r2SCAN meta-GGA gives Ce4Co2Sn5 (C2/m) a unit cell volume of 563.2 Å³, a number of atoms in the cell of 22 and a volume per atom of 25.60 Å³.